Computed values

The (11-20) facet of intermetallic SrMg<sub>2</sub>Rh (space group R3m) (4.6 Å film) was studied in PBEsol+DMFT, where its electronic heat capacity coefficient equals 5.700 mJ/(mol K²).
Within r2SCAN+rVV10, harmonic, at constant volume, Sr5Bi2Te2 (space group R3) is found to have a harmonic heat capacity C<sub>V</sub> at 298 K (r2SCAN) of 220.5 J/(mol K).
Sc3ZrZn2 (space group P4/mmm) was studied in DFT (r2SCAN), where its E above hull equals 31 meV per atom, its energy of cohesion equals 3.71 eV per atom, its total DOS at the Fermi energy equals 0.95 per eV per atom, its bare Sommerfeld coefficient equals 13.38 mJ/(mol K²) and its volumetric mass density equals 4.85 g/cm³.
copper ruthenium oxide (CuRuO<sub>4</sub>) (space group Pnc2) was studied in r2SCAN+U, where its E above hull equals 54 meV per atom, its total DOS at the Fermi energy equals 0.37 per eV per atom, its bare Sommerfeld coefficient equals 5.22 mJ/(mol K²) and its volumetric mass density equals 6.25 g/cm³.
corundum-type V<sub>2</sub>O<sub>3</sub> (space group R-3c) (+3% uniaxial strain along [11-20]) was studied in PBEsol+DMFT, where its electronic heat capacity coefficient equals 73.40 mJ/(mol K²).
copper cadmium indium sulfide (CuCd<sub>2</sub>InS<sub>4</sub>) (space group I-42m) was studied in r2SCAN+rVV10, harmonic, where its high-to-low edge ratio of the lowest-lying vibrational band gap at the r2SCAN level (1 if no gap opens) equals 1.56, its phonon zero-point energy computed with the r2SCAN functional equals 34.2 meV per atom and its r2SCAN phonon entropy S<sub>ph</sub>(298 K) equals 277.6 J/(mol K).
Within DFT (r2SCAN), ScMgHf (space group P4/nmm) is found to have an E above hull of 15 meV per atom, an energy of cohesion of 4.04 eV per atom, a total DOS at the Fermi energy of 0.71 per eV per atom, a bare Sommerfeld coefficient of 5.04 mJ/(mol K²), a volumetric mass density of 5.97 g/cm³ and a ΔE<sub>f</sub> with SOC of -0.014 eV per atom.
Within DFT (r2SCAN), lanthanum nickel silver phosphide (La<sub>2</sub>Ni<sub>4</sub>AgP<sub>3</sub>) (space group P-4m2) is found to have an E above hull of 127 meV per atom, an energy of cohesion of 4.79 eV per atom, a total DOS at the Fermi energy of 0.49 per eV per atom, a bare Sommerfeld coefficient of 11.7 mJ/(mol K²) and a volumetric mass density of 7.39 g/cm³.